| Compound | Space group | Theory | κ_min [W m-1 K-1] |
|---|---|---|---|
| cubic Bi2(CO3)3 | I213 | DFT-r2SCAN | 0.64 |